Calculated properties

[PET-OMAD-S (machine-learned potential)] RbTlO2 in R-3m: entropy at 298.15 K = 126.84 J/(mol K)
[PBEsol, quasi-harmonic to first order, at constant pressure] NbPS in Immm: heat capacity at constant pressure at 300 K by PBEsol = 67.5 J/(mol K)
[DFT (PBEsol)] Ni2ZrSi2 in Fmmm: mean linear thermal expansion coefficient at 300 K = 8.408 10⁻⁶/K, mean Grüneisen parameter at 300 K = 1.705, heat capacity at constant pressure at 300 K = 111.50 J/(mol K), entropy at 298.15 K = 122.25 J/(mol K)
[PBEsol, harmonic] IrSrN in P42/mmc: ratio of the lowest phonon gap's upper edge to its lower (1 if there is no gap) by PBEsol = 1.57, zero-point energy by PBEsol = 51.0 meV per atom, vibrational entropy at 298 K by PBEsol = 91.2 J/(mol K)